DFT results

| crystal | space group | system | method | remark | result |
|---|---|---|---|---|---|
| Ba1 Ga2 Te4 | P4/nbm, no. 125 | - | r²SCAN+rVV10 | - | total magnetic moment per atom 0.0 μB/atom |
| Al1 In4 P5 | I-4m2, no. 119 | - | PET-OMAD-S (machine-learned potential) | - | G_VRH 32.50 GPa; VRH-averaged elastic modulus E 84.17 GPa; elastic tensor component C11 118.8 GPa; elastic tensor component C12 32.56 GPa; elastic tensor component C13 54.67 GPa; elastic tensor component C33 94.74 GPa |
| CsNpGeI6 | C2 | - | r²SCAN+U | - | E_hull 25 meV atom⁻¹; crystal density 4.25 g/cm³ |
| C5H5ClIAs | P2_1/m, no. 11 | at 1 GPa | r²SCAN+D3(BJ) | doubtful | harmonic average of the effective mass of holes over crystal directions 2.575 mₑ |
| Pt2 Ti1 (001) | Immm, no. 71 | - | r²SCAN | - | work function 5.0 eV |
| Eu4 Ge4 O11 | Cmm2, no. 35 | Eu-151 Mossbauer data | r²SCAN | - | mean isomer shift δ with respect to EuF3 -9.5 mm/s |
| Sb (0001) deposited on Mo2N (100) (anti-anatase type) | - | - | r²SCAN+rVV10 | - | ideal work of separation 1.52 J m-2; interlayer distance at the interface 2.37 angstrom |
| LuBi(BO3)2 | R-3 | - | HSE | - | computed lowest direct bandgap 5.41 eV; computed electronic band gap Eg with SOC included 4.36 eV |
| inverse spinel MgGa2O4 | Imma, no. 74 | magnesium on the gallium site, site 4a at 0 0 0 | r²SCAN with HSE06 band edges | further charges may be stable | transition level ε(0/-1) measured from the VBM 1.39 eV; transition level ε(0/-1) measured down from the CBM 3.16 eV |
| Ni1 Se1 Te1 | Cm, no. 8 | - | r²SCAN+rVV10 | - | T_lum (film thickness 10 nm) 24 %; spectral extent of optical hyperbolicity 0.00 eV; average interband ε₂ between 800 and 2500 nm 37 |
| Ti4AuC2S | P-6m2 | - | r²SCAN | - | cell volume per atom 13 Å³/atom |
| Cs2 Se1 Te3 Y2 | P3m1, no. 156 | - | HSE | - | computed electronic band gap 1.9 eV |
| Cd1 O6 Sn3 Zn2 | Cm, no. 8 | neutral zinc on the tin site (site 3 of 3), 24-atom cell | M06-HF | - | computed width of the largest electronic gap close to EF 6.928 eV; computed occupied-unoccupied gap 6.928 eV |
| Sr2Au4InSn3 | P-4m2 | - | r²SCAN | - | intraband plasma frequency 5.13 eV; Fermi-surface rms average of vF 7.92 ×10⁵ m/s; ρ0λ product 15.3 ×10⁻¹⁶ Ω m²; minimum plasma frequency 4.32 eV; ωp,max 5.49 eV; resistivity × MFP along the best axis 13.3 ×10⁻¹⁶ Ω m² |
| Ba3 N2 Sb2 Sr3 | P6_3/mmc, no. 194 | substitutional carbon on the nitrogen site | r²SCAN+rVV10 with HSE06 band edges | - | free-to-bound emission linewidth at 300 K (hole capture in charge state -1) 0.31 eV |
| Sc2In3PuTe6 | C2/m | - | r²SCAN+rVV10 | - | E_hull 40 meV atom⁻¹; cohesive energy of the solid 3.90 eV/atom; crystal density 6.33 g/cm³; E_form (SOC) -0.955 eV/atom |
| Al7PSb6 | I-4m2 | +0.5% uniaxial strain along [100] | HSE | - | unit-cell parameter c 42.35 angstrom; crystal density 4.027 g/cm³; avg. NN distance rNN 2.617 angstrom; d_min(P–first shell) 2.474 angstrom; longest center-to-vertex distance in the P coordination polyhedron 2.480 angstrom; mean transverse normal strain -0.126 % |
| Co1 Ru3 | P-6m2, no. 187 | - | r²SCAN | - | elongation of the equilibrium crystal habit 1; flatness of the equilibrium crystal shape 1.07; percentage area of the main crystallographic form in the equilibrium habit 33 %; Wulff-averaged surface energy 2.75 J m-2; formation energy of a 5 nm nanoparticle 0.388 eV/atom; Wadell sphericity of the Wulff polyhedron 0.95 |
| Ca3 O9 Si2 Zr1 | P2_1/c, no. 14 | zirconium on the silicon site, site 4e at 0.17 0.62 0.68, in the growth that favours it most | r²SCAN with HSE06 band edges | - | energy of defect formation with the Fermi level at the gap centre 2.18 eV |
| Cu8 Ge8 Lu1 Y7 | P3m1, no. 156 | no spin | r²SCAN+rVV10 | - | K0 87 GPa |
| Ge1 S1 Se1 | Pmm2, no. 25 | - | r²SCAN+rVV10 | - | first moment of the normalized germanium partial phonon density of states 202 cm⁻¹; first moment of the normalized selenium partial phonon density of states 148 cm⁻¹; first moment of the normalized sulfur partial phonon density of states 243 cm⁻¹ |
| Y2AgSi2 | P4/mbm | - | r²SCAN | - | real part ε1 of the complex permittivity for 633 nm light 6.5; optical dielectric constant (imaginary part, 633 nm) 13 |
| MgRhCuIn | Pmmm | - | r²SCAN | - | (ρλ)_max (worst transport axis) 13.6 ×10⁻¹⁶ Ω m² |
| HgC10N2H8Br2 | Cmmm, no. 65 | - | r²SCAN+rVV10 shifted to the HSE06 gap | - | refractive index at 589 nm for light polarized along a 2.13; nb(589 nm) 2.09; refractive index nc at 589 nm 1.75 |
| Au1 Ga1 S1 Te1 | R3m, no. 160 | - | r²SCAN+rVV10 | doubtful: it includes the strain energy of another functional's geometry | enthalpy of formation -0.2 eV/atom |
| Ni2 Ru1 W1 | P4/mmm, no. 123 | - | r²SCAN | - | computed electronic band gap 0.0 eV |
| Cr4 Ge5 Sc2 | Ibam, no. 72 | - | r²SCAN | - | average Bader volume of Sc 11.0 Å³; average Bader volume of Cr 12.4 Å³; average Bader volume of Ge 20.6 Å³ |
| Mo5 Ta2 Ti1 | I4/mmm, no. 139 | - | r²SCAN | - | computed electronic band gap Eg with SOC included 0.00 eV |
| amorphous hafnium-silicon-nitrogen-oxygen (18.2 at.% Hf, 18.2 at.% Si, 18.2 at.% N and 45.5 at.% O) | - | oxygen on the nitrogen site, mean over sites | HSE | this method failed its lab check in oxides; a learned potential made the glass; only 3 of 6 sites gave a value | effective correlation energy U_eff at q = 0 -0.06 eV |
| As1 C2 Cr4 Ge1 (11-20) | P-6m2, no. 187 | 5.9 Å film | GGA-PBEsol | - | total magnetic moment per atom 0.6 μB/atom |
| Bi1 O7 Y3 | P-1, no. 2 | conduction electrons | HSE06 with spin–orbit coupling | - | S at carrier concentration 1e+18 cm⁻³ and T = 300 K -457 μV K⁻¹; S at carrier concentration 1e+19 cm⁻³ and T = 300 K -263 μV K⁻¹; S at carrier concentration 1e+20 cm⁻³ and T = 300 K -101 μV K⁻¹; S at carrier concentration 1e+21 cm⁻³ and T = 300 K -24 μV K⁻¹ |
| Ag7 Ni1 | C2/m, no. 12 | - | SevenNet-0 (machine-learned potential) | without LO-TO splitting | highest Γ-point phonon frequency 194 cm⁻¹ |